First-principles data

Ca<sub>3</sub>Pt<sub>2</sub>Sb<sub>3</sub> (#63); DFT-r2SCAN; permittivity at 633 nm (ε1): 7.4; permittivity at 633 nm (ε2): 16
Cs2 H6 K3 Rb1 (C2/m, monoclinic); r²SCAN+rVV10; electron mass (along b): 0.46 m_e; electron mass (at 23° from [101]): 0.56 m_e; electron mass (at 18° from [10−1]): 0.80 m_e
Ca<sub>3</sub>EuPt<sub>2</sub>Si<sub>6</sub> (#191); DFT-r2SCAN; states at Fermi level with spin-orbit coupling: 0.28 per eV per atom
YSc<sub>5</sub>Zn<sub>6</sub> (#71); DFT-r2SCAN; permittivity at 633 nm (ε1): 0.74; permittivity at 633 nm (ε2): 17
HfVSn<sub>3</sub>S<sub>10</sub> (#156); r²SCAN+D3(BJ); net moment: 0.1 μB/atom
Ga<sub>2</sub>TeS<sub>2</sub> (#9); r²SCAN+rVV10; bulk over shear modulus: 1.63; longitudinal sound speed: 3.72 km/s; transverse sound speed: 2.16 km/s; mean sound speed: 2.40 km/s; Debye temperature: 243 K; minimum lattice thermal conductivity: 0.52 W/(m K)
PtNi<sub>2</sub>Ge<sub>4</sub> (#166); DFT-PBEsol; energy of formation: -0.4 eV/atom
CaEuTe2 (R-3m); r²SCAN+rVV10; magnetisation: 0.61 T; spin polarisation at Fermi level: 100 %
L10 MgIn; DFT-r2SCAN; unscreened plasma energy of free electrons: 9.61 eV; least unscreened plasma energy over polarisations: 9.12 eV; lowest plasmon: 11.56 eV; plasmonic quality −ε1/ε2 at 633 nm: 0.82; sunlight absorbed by an opaque piece: 16 %; daylight through a 10 nm film: 12 %
Co(C4H6N8)(N3)2 (P-1); r²SCAN+rVV10; bulk modulus: 28 GPa
1:2 ordered perovskite Ba<sub>3</sub>MgNb<sub>2</sub>O<sub>9</sub>, gap: HSE06, wavelength: 193, period: 100, width: 30, height: 150; an index that was given by hand (remark: with an index that was given by hand); wire-grid extinction ratio at 193 nm: 59.5 dB; wire-grid transmittance at 193 nm: 28 %; film's refractive index n at 193 nm: 2.21; film's extinction coefficient k at 193 nm: 1.18
a-Sn<sub>5</sub>Ge<sub>22</sub>Sb<sub>14</sub>Se<sub>59</sub>; r²SCAN+rVV10 (remark: a learned potential made the glass); harmonic heat capacity (500 K): 0.287 J/(g K); harmonic heat capacity (600 K): 0.288 J/(g K)
C11H13Br2N3Ni (P-1); r²SCAN+rVV10; energy of formation: -0.1 eV/atom
CrPt6Al (P4/mmm); DFT-r2SCAN; quadrupole coupling size (Al): 0.665 MHz; highest NQR line (Al): 0.199 MHz
Zr8Rh3Ag (P4/mmm); DFT-r2SCAN; energy of formation: -0.5 eV/atom
SmRh<sub>3</sub>Si<sub>2</sub> (#191); DFT-r2SCAN; mean Bader charge (Sm): 1.70 e; mean Bader charge (Rh): -0.94 e; mean Bader charge (Si): 0.56 e
LiSrAcS<sub>3</sub> (#11); r²SCAN+rVV10; electron mass (along b): 0.38 m_e; electron mass (at 4° from c): 0.41 m_e; electron mass (at 4° from the normal to the bc plane): 1.6 m_e
V<sub>5</sub>(PO<sub>4</sub>)<sub>2</sub>(P<sub>2</sub>O<sub>7</sub>)<sub>2</sub> (#14); r²SCAN+U; energy of formation: -2.5 eV/atom
Mg2(SeO3)F2 (Pnma); DFT-r2SCAN; highest polar longitudinal frequency: 866 cm-1
Hf<sub>3</sub>Rh<sub>4</sub> (#148); DFT-r2SCAN; interband ε2 (3 eV): 16; interband ε2 (5 eV): 14
Ti2Ni2InSb (I-42d); DFT-r2SCAN; static permittivity: 30
Pb<sub>4</sub>ZrTi<sub>3</sub>O<sub>12</sub>(310) slab (#107), a half layer of O termination above Pb, from the bulk band edges; DFT-r2SCAN; surface electron affinity: 3.1 eV
Ba<sub>2</sub>ScPbO<sub>6</sub> (#225), neutral scandium antisite on the barium site, 30-atom supercell, referenced to the pure elements; PET-MAD-S 1.6 (machine-learned potential); defect formation energy: -2.2 eV
Sc<sub>3</sub>MgAu<sub>2</sub> (#26); DFT-r2SCAN; absorption of a small sphere in water (400 to 700 nm): 19 μm²/μm³; absorption of a small sphere in water (700 to 1350 nm): 6.5 μm²/μm³
ZrHfN<sub>2</sub> (#187); DFT-PBEsol; density: 10.69 g/cm³; mean distance to the nearest neighbour: 2.256 Å; lattice constant a: 3.142 Å; lattice constant c: 5.412 Å; mean distance from the Hf site to its 6 nearest neighbours: 2.250 Å
MgSiPSb (#24); DFT-PBEsol (remark: doubtful); mean electronic relative permittivity: 11.57; long-wavelength refractive index (mean over directions): 3.402
CeU<sub>3</sub>Pu<sub>2</sub>N<sub>6</sub> (#12); DFT-r2SCAN; nearest neighbours (U–N): 2.37 Å; nearest neighbours (Pu–N): 2.54 Å; nearest neighbours (Ce–N): 2.57 Å
Sr<sub>3</sub>Mg<sub>2</sub>Ag<sub>4</sub> (#12); DFT-r2SCAN; daylight through a 10 nm film: 42 %; width of hyperbolic range: 0.00 eV; mean interband ε2 from 800 to 2500 nm: 32
Ag1 Cu4 Er1 (F-43m, cubic); DFT-r2SCAN; volume: 15 Å³/atom
Mn<sub>2</sub>GaN (#12); DFT-r2SCAN; net moment: 0.0 μB/atom
P6322 Ni3N(0001) on F-43m BP(110); r²SCAN+rVV10 with HSE06 band edges (remark: this method failed a lab check: a barrier's change between two metals on one substrate); electron barrier: 1.32 eV; hole barrier: 0.634 eV
La3ZnIn (Cmcm); DFT-r2SCAN; site moments (Zn): -0.04 μB